Simulation summary

Compound  Space group  Theory  Result
cubic La4Pd12Zn  #229  r²SCAN  bulk modulus 120 GPa
orthorhombic Cs2PaSe3  #63  r²SCAN+rVV10  energy above hull 73 meV/atom; cohesive energy 4.30 eV/atom; density 4.97 g/cm³; formation energy with spin-orbit coupling -1.552 eV/atom